Sn$_5$Zn$_3$Ba$_2$ (No. 72) | DFT (r2SCAN) | average Ba Bader charge: 1.28 e | average Zn Bader charge: -0.14 e | average Sn Bader charge: -0.43 e
LiAgS (F-43m) | DFT (r2SCAN) | minimum optical phonon frequency ω$_{min}$ at the Γ point (imaginary modes negative): 138.4 cm^-1
MoAg$_3$O$_3$F$_3$ (No. 146) | DFT (r2SCAN) | Raman shift Δν̃ of the most intense peak: 853 cm^-1 | strongest Raman peak area as % of total spectral area: 64 | Raman efficiency of the strongest peak: 3000 ×10⁻⁹ per cm per sr | Raman efficiency (total): 4800 ×10⁻⁹ per cm per sr | Tr(ε$_∞$)/3: 4.38
Ni$_6$AsTe$_2$ (No. 107) | DFT (r2SCAN) | shear modulus G: 36.3 GPa | elastic modulus: 98.2 GPa | Poisson ratio (ν): 0.35 | density: 8.67 g/cc | bulk modulus: 106 GPa | universal elastic anisotropy (A$_U$): 3.3